DFT results

According to r²SCAN with HSE06 band edges, Mg-site Dy (DyMg) in magnesium molybdenum nitride Mg3MoN4 [Pmn2_1] (at (0, 0.16, 0), Wyckoff 2a) (remark: further charges may be stable) has a number of unpaired electrons outside 4f shells in charge state +1 of 0.00 and a number of unpaired electrons outside 4f shells in charge state 0 of 1.